Computed values

palladium telluride (Pd2Te3) (space group R-3m) | r²SCAN+rVV10 | energy above the convex hull: 21 meV/atom | atomization energy per atom: 3.62 eV/atom | density of states at the Fermi level: 0.35 per eV per atom | unrenormalised electronic heat capacity coefficient: 4.15 mJ/(mol K²) | theoretical density: 8.39 g/cm^3 | heat of formation with spin-orbit effects included: -0.331 eV/atom